With PET-OMAD-S (machine-learned potential), we obtain for NiCoSi₂ (P2₁, monoclinic) a unit cell volume of 86.33 Å³, a number of formula units Z of 2 and a volume per atom of 10.79 Å³.